Computed values

| crystal | symmetry | theory | remark | calculated band gap Eg [eV] |
|---|---|---|---|---|
| RaPr2PdO5 | P4/mbm | HSE06 | 4f levels left out | 4.03 |